Calculated properties

Within PBEsol, Ti2S (space group #194) is found to have a cell volume V of 93.14 Å³ and a number of atoms in the cell of 6.
MgAlAsO (space group Pca21) was studied in MACE-MPA-0 (machine-learned potential), where its cell volume V (16 atoms) equals 274.0 Å³ and its volume per atom equals 17.13 Å³.
Na2Bi2SO3 (space group #44) was studied in MACE-MPA-0 (machine-learned potential), where its cell volume V equals 322.0 Å³ and its number of atoms in the cell equals 16.
PtNi3Al4 (space group #6) was studied in SevenNet-0 (machine-learned potential), where its cell volume V equals 102.9 Å³ and its number of formula units Z equals 1.
Ga5PAs4 (space group R3m) was studied in PBE+D3(BJ), where its cell volume V (hexagonal axes) equals 682.0 Å³ and its number of formula units Z equals 3.
Within vdW-DF-cx, SbSe2 (space group #12) is found to have a cell volume V (24 atoms) of 629.0 Å³ and a volume per atom of 26.21 Å³.
Within PET-OMat-S (machine-learned potential), NiCuSnBi (space group #156) is found to have a cell volume V of 77.93 Å³, a number of atoms in the cell of 4 and a volume per atom of 19.48 Å³.
YZn2O6 (space group #162) was studied in PET-OMat-S (machine-learned potential) (remark: doubtful: it relaxed to a cell whose proportions differ from the given one's by over 8%), where its cell volume V (Z = 1) equals 114.1 Å³.
Within r²SCAN, GaAl2N3 (space group P3m1) is found to have a cell volume V of 128.9 Å³ and a number of formula units Z of 2.
Within PET-OMat-S (machine-learned potential), CaZn3Ge (space group #99) is found to have a cell volume V (5 atoms) of 96.16 Å³.
Within HSE06, Ru2CuAl (space group #47) is found to have a cell volume V (Z = 1) of 51.65 Å³.
Within PET-OMat-S (machine-learned potential), Ca2SnSe3 (space group #164) is found to have a cell volume V (Z = 1) of 163.7 Å³.